Calculations on Ba2Pd2In3 in C2/m with r2SCAN yield a reflectance (450 nm) of 45 %, a reflectance (550 nm) of 55 %, a reflectance (633 nm) of 54 % and a reflectance (650 nm) of 54 %.